crystal, space group, case, functional, remark, result
Ga2NaKBr8, R-3, -, HSE, -, calculated energy band gap 4.76 eV
CaTlRb2Br5, P4/mmm, -, r²SCAN+rVV10, -, ΔE_hull 89 meV per atom; crystal binding energy relative to isolated atoms 3.32 eV atom⁻¹; calculated density 3.81 g/cm3; DFT+SOC formation energy -1.778 eV atom⁻¹
SnMgAu2Sr, I-4m2, fixed SrAu2ZnSn cell, GGA-PBEsol, -, phonon-limited basal-plane resistivity at 300 K 21.18 μΩ-cm; phonon-limited resistivity along the c axis at 300 K 22.97 μΩ-cm; λ 0.453; electronic mean free path ℓ at 300 K 6.690 nm
Nb3HfC4, P-3m1, -, GGA-PBEsol, -, formation energy -0.69 eV atom⁻¹
PdMn2N, Pmmn, -, r²SCAN, -, N-site V_zz -0.76 ×10²¹ V/m²; nitrogen electric field gradient (EFG) asymmetry parameter 0.60; magnitude of C_Q(N) 0.374 MHz; highest pure quadrupole resonance frequency of nitrogen 0.337 MHz
IrNiTe4, P2/m, -, r²SCAN+rVV10, -, C44 37.2 GPa; C55 23.3 GPa; C66 20.8 GPa; C15 5.2 GPa; C25 -8.7 GPa; C35 15.7 GPa
NiMgBi2O6, P2_1/c, -, r²SCAN+U, -, ρλ product along the least favorable axis 670 ×10⁻¹⁶ Ω m²
KCuCrCl6, C2, -, r²SCAN+U+rVV10 shifted to the HSE06 gap, -, "E_onset (direct absorption, α = 1/μm) 2.86 eV; calculated absorption onset relative to the band gap 0.03 eV; E_onset (direct absorption, α = 10/μm) 3.68 eV; α at 589 nm (direct transitions only) 0.00 per μm; ideal solar conversion efficiency of a 0.5 micron thick PV cell without phonon-assisted absorption 2.8 %"
NbKS3, Amm2, "-3.6% strain along [001], no Poisson relaxation", GGA-PBEsol, "doubtful: the k-mesh, or the interpolation on it, may be too coarse", E_strain 6.569 meV per atom
In5Se8, I-4m2, "Sc substituting for In (6-fold site), 1 in 10", r²SCAN, -, a 7.926 Å; unit-cell parameter c 11.22 Å; average distance from the dopant site to its 6 nearest neighbors 2.727 Å; per-atom volume change ΔV/V_0 -1.068 %
C10H14O3S2, P2_1, -, r²SCAN + spin-orbit coupling, -, valence-band spin splitting 0.00 meV; conduction-band spin splitting 1 meV
orthorhombic LaInO3, Pnma, "Co on In's site, in the growth that favours it most", r²SCAN with HSE06 band edges, -, formation energy ΔE_f with the Fermi level at the center of the bandgap 0.75 eV
Pt2Ge, P31m, -, HSE12s, -, "near-Fermi-level density of states (DOS, window half-width ≈ 0.4 eV) 0.152 states/eV per atom"
Li6NI2Br, I4/m, -, r²SCAN, -, ΔE_hull 10 meV per atom; crystal binding energy relative to isolated atoms 2.90 eV atom⁻¹; calculated density 3.27 g/cm3; DFT+SOC formation energy -1.085 eV atom⁻¹
CuAsO4, C2/m, "C at the O position (C_O), Wyckoff position 4i (0.44, 0, 0.14), chemical potentials set by the decomposition products", r²SCAN+rVV10 with HSE06 band edges, further charges may be stable, ΔE_f(q = +2) with the Fermi energy at the VBM 3.56 eV; ΔE_f(q = +1) with the Fermi energy at the VBM 4.71 eV; ΔE_f(q = 0) with the Fermi energy at the VBM 6.51 eV
InKO2, R-3m, fixed KLuO2 cell, SevenNet-l3i5 (machine-learned potential), without LO-TO splitting, highest Γ-point phonon frequency 442 cm⁻¹